DFT results

[PBEsol] Ba-Ca-Zn-Mg compound BaCaZnMg (F-43m, no. 216): unit cell volume = 495.4 Å³, number of formula units Z = 4
[r2SCAN+D3(BJ)] elemental selenium (Cmcm, no. 63): unit cell volume = 233.7 Å³, number of atoms in the cell = 8, volume per atom = 29.22 Å³
[r²SCAN] ThHfSb (I4/mmm): unit cell volume (12 atoms) = 320.8 Å³, volume per atom = 26.73 Å³
[r²SCAN] rock-salt cadmium monosulfide (Fm-3m, no. 225): unit cell volume = 163.1 Å³, number of formula units Z = 4
[r²SCAN] strontium hafnium zirconium oxide Sr2HfZrO6 (Pmm2, no. 25) (remark: doubtful): unit cell volume = 140.6 Å³, number of formula units Z = 1, volume per atom = 14.06 Å³
[r2SCAN+U] gadolinium ferrite perovskite: unit cell volume = 230.8 Å³, number of atoms in the cell = 20
[PBEsol] MgAl2GeN4 (I-4, no. 82): unit cell volume = 177.0 Å³, number of atoms in the cell = 16
[PBEsol] Ru-Ni-Al compound RuNiAl2 (Cmmm, no. 65): unit cell volume (16 atoms) = 200.6 Å³
[r2SCAN+rVV10] InSbO3 (R-3, no. 148): unit cell volume (hexagonal axes) = 498.9 Å³, number of formula units Z = 6
[HSE06+D3] CsBi4Te6 (C2/m): unit cell volume (88 atoms) = 3062 Å³
[r²SCAN] SrLaCeN3 (P3m1): unit cell volume = 106.3 Å³, number of atoms in the cell = 6
[SevenNet-0 (machine-learned potential)] La-Ru-Pt compound La2Ru3Pt (R-3m, no. 166): unit cell volume (hexagonal axes, 18 atoms) = 349.8 Å³, volume per atom = 19.43 Å³
[LDA] Hf2Zr4C3N3 (C2/m, no. 12): unit cell volume (24 atoms) = 286.1 Å³
[r²SCAN] Pd-Ga-Al compound Pd2GaAl (P21, no. 4): unit cell volume = 232.6 Å³, number of formula units Z = 4
[r2SCAN+rVV10] tantalum chromium nitride TaCr2N (Cmmm, no. 65): unit cell volume = 91.93 Å³, number of formula units Z = 2, volume per atom = 11.49 Å³
[LDA] Na2WO4 (Fd-3m): unit cell volume = 712.3 Å³, number of formula units Z = 8
[MACE-MPA-0 (machine-learned potential)] dysprosium platinum antimonide DyPtSb (I-4m2, no. 119): unit cell volume (Z = 2) = 143.2 Å³
[r²SCAN] nickel silver silicide NiAg2Si (I4/mmm, no. 139): unit cell volume = 115.5 Å³, number of formula units Z = 2, volume per atom = 14.44 Å³
[OFR2] VNi2Al (Fm-3m): unit cell volume (16 atoms) = 188.4 Å³
[SOGGA] Ir-Cu-Mg-Zn compound Ir6Cu3Mg2Zn (Cmm2, no. 35): unit cell volume = 330.9 Å³, number of atoms in the cell = 24, volume per atom = 13.79 Å³
[r²SCAN] MgCdSe2 (P4/mmm): unit cell volume = 87.66 Å³, number of formula units Z = 1
[MEAM (force field)] Mn-Fe-Co compound Mn3Fe2Co2 (R-3m, no. 166): unit cell volume (hexagonal axes, 21 atoms) = 247.1 Å³
[PBEsol] zirconium tantalum niobium silicide Zr4TaNbSi4 (P4/m, no. 83): unit cell volume = 172.9 Å³, number of formula units Z = 1
[HISS] Ti-Li compound Ti2Li (I4/mmm, no. 139): unit cell volume (6 atoms) = 111.7 Å³, volume per atom = 18.62 Å³
[Stillinger-Weber (force field)] Cd2Hg4Se3S3 (P1): unit cell volume = 317.6 Å³, number of formula units Z = 1
[r²SCAN] Sr4H7F (P-43m, no. 215): unit cell volume = 199.9 Å³, number of atoms in the cell = 12
[PET-MAD-S 1.6 (machine-learned potential)] Zn2TeSe (P-4m2, no. 115): unit cell volume = 102.2 Å³, number of formula units Z = 1, volume per atom = 25.55 Å³
[PBEsol] α-Bi2Pd (C2/m): unit cell volume = 300.8 Å³, number of atoms in the cell = 12, volume per atom = 25.06 Å³
[rSCAN] potassium tribromide (R-3m, no. 166): unit cell volume (hexagonal axes, 12 atoms) = 562.1 Å³, volume per atom = 46.84 Å³
[PBEsol] Ag3NbS2Te2 (Cmm2, no. 35): unit cell volume (Z = 2) = 418.7 Å³
[rigid-ion Morse (force field)] GeO2 (I4/m): unit cell volume (Z = 8) = 278.1 Å³
[r²SCAN] NbNiAs2 (Pnma): unit cell volume (Z = 4) = 247.0 Å³